Simulation summary

RuTl2Br2Cl4 (space group C2/m); r2SCAN+rVV10; effective mass of electrons: 2.70 m0